Computed values

Calculations on SrZnO2 in Pnma with r²SCAN yield a bulk elastic modulus of 104 GPa.
With PET-OMAD-S (machine-learned potential), we obtain for Cs₂NbI₆ in Fm-3m a bulk elastic modulus of 12 GPa.
With r2SCAN+rVV10, we obtain for Ag₂HgSnTeSe₃ in Cm a bulk elastic modulus of 39 GPa.
With r²SCAN, we obtain for La₂Ir₄ZnGa₃ in P-4m2 a bulk elastic modulus of 143 GPa.